Simulation summary

tetragonal Pd₅AgSe [No. 123] / r2SCAN meta-GGA / conventional cell volume (Z = 1): 113.4 Å³
tetragonal tellurium dioxide (TeO₂) [No. 113] / r2SCAN meta-GGA / conventional cell volume: 105.9 Å³ / number of formula units Z: 2 / volume per atom: 17.65 Å³
MnP-type palladium monogermanide [No. 62] / r²SCAN+rVV10 / conventional cell volume: 127.5 Å³ / number of atoms in the cell: 8 / volume per atom: 15.94 Å³
δ-TiH2 [Fm-3m] / GGA-PBE / conventional cell volume: 86.51 Å³ / number of atoms in the cell: 12 / volume per atom: 7.209 Å³
monoclinic HfTiNbVO₈ [No. 6] / PET-OMat-S (machine-learned potential) / conventional cell volume: 140.5 Å³ / number of atoms in the cell: 12 / volume per atom: 11.71 Å³
K2NaSc9In6Se18 [Cmcm] / r2SCAN meta-GGA / conventional cell volume: 3658 Å³ / number of formula units Z: 4
trigonal GaAlPAs [No. 156] / PET-MAD-S 1.6 (machine-learned potential) / conventional cell volume: 86.55 Å³ / number of formula units Z: 1
tetragonal K₂PBr₅ [No. 107] / r2SCAN meta-GGA / conventional cell volume (Z = 2): 540.4 Å³ / volume per atom: 33.78 Å³
tetragonal Tl₂PdF₄ [No. 123] / r2SCAN meta-GGA / conventional cell volume: 144.1 Å³ / number of formula units Z: 1 / volume per atom: 20.58 Å³
triclinic ordered Ni₅Si₀.₅Ge₀.₅ [No. 2] / GGA-PBEsol / conventional cell volume (12 atoms): 126.6 Å³ / volume per atom: 10.55 Å³
tetragonal ordered Na₃CrO₄Br₀.₅Cl₀.₅ [No. 99] / PET-OMat-S (machine-learned potential) / conventional cell volume: 303.8 Å³ / number of atoms in the cell: 18
triclinic Lu₂Zn₅Hf₅F₃₆ [No. 2] / PBE0 / conventional cell volume: 879.4 Å³ / number of atoms in the cell: 48
monoclinic Mg₂ZnNiO₄ [No. 10] / r²SCAN+U / conventional cell volume: 74.88 Å³ / number of atoms in the cell: 8 / volume per atom: 9.360 Å³
orthorhombic Y₂Cr₂S₅ [No. 61] / r²SCAN+rVV10 / conventional cell volume: 1428 Å³ / number of formula units Z: 8
triclinic AsTeSe₂ [No. 1] / vdW-DF3-opt2 / conventional cell volume: 233.8 Å³ / number of atoms in the cell: 8 / volume per atom: 29.22 Å³
monoclinic Cr₂GeO₅ [No. 15] / r²SCAN+U / conventional cell volume: 315.2 Å³ / number of formula units Z: 4
TiMo3C4 [R3m] / r2SCAN meta-GGA / conventional cell volume (hexagonal axes, 24 atoms): 243.8 Å³ / volume per atom: 10.16 Å³
T′-phase lanthanum cuprate / MACE-MPA-0 (machine-learned potential) / conventional cell volume: 205.4 Å³ / number of atoms in the cell: 14
tetragonal Nb₃VPt₆Zn₂ [No. 107] / GGA-PBEsol / conventional cell volume: 357.6 Å³ / number of atoms in the cell: 24
HfTi3C2As2 [P3m1] / r2SCAN meta-GGA / conventional cell volume: 111.5 Å³ / number of formula units Z: 1
tetragonal Ba₂Ag [No. 139] / r2SCAN meta-GGA / conventional cell volume (Z = 2): 262.4 Å³
orthorhombic W₈Al [No. 71] / SevenNet-0 (machine-learned potential) / conventional cell volume: 289.9 Å³ / number of atoms in the cell: 18
NbF5 [C2/m] / PET-OMATPES (a learned potential that was trained on r²SCAN), at its own relaxed structure and not DFT's / conventional cell volume: 668.6 Å³ / number of atoms in the cell: 48 / volume per atom: 13.93 Å³
orthorhombic silver(I) oxide (Ag₂O) [No. 74] / r2SCAN meta-GGA / conventional cell volume (12 atoms): 197.6 Å³ / volume per atom: 16.46 Å³
orthorhombic vanadium digermanide (VGe₂) [No. 70] / HSEsol+SOC / conventional cell volume (Z = 8): 334.1 Å³ / volume per atom: 13.92 Å³
B2 TiRu [Pm-3m] / rSCAN / conventional cell volume: 28.82 Å³ / number of atoms in the cell: 2 / volume per atom: 14.41 Å³
tetragonal GdPt₅Al₂ [No. 139] / optB86b-vdW+U / conventional cell volume: 256.4 Å³ / number of formula units Z: 2 / volume per atom: 16.02 Å³
tetragonal ordered Mg₀.₅Zn₀.₅PbS₂ [No. 82] / PET-OMat-S (machine-learned potential) (remark: doubtful: it relaxed to a cell whose proportions differ from the given one's by over 8%) / conventional cell volume (16 atoms): 448.4 Å³ / volume per atom: 28.03 Å³
orthorhombic Cs₄TeI₂ [No. 65] / r2SCAN meta-GGA / conventional cell volume: 990.1 Å³ / number of atoms in the cell: 14 / volume per atom: 70.72 Å³
hexagonal NaSnN [No. 186] / r²SCAN+rVV10 / conventional cell volume: 104.3 Å³ / number of atoms in the cell: 6
tetragonal CaFeO₂ [No. 123] / r²SCAN+U / conventional cell volume: 49.60 Å³ / number of atoms in the cell: 4 / volume per atom: 12.40 Å³
rhombohedral Bi₆O₈Se [No. 148] / GGA-PBEsol / conventional cell volume (hexagonal axes): 819.9 Å³ / number of atoms in the cell: 45 / volume per atom: 18.22 Å³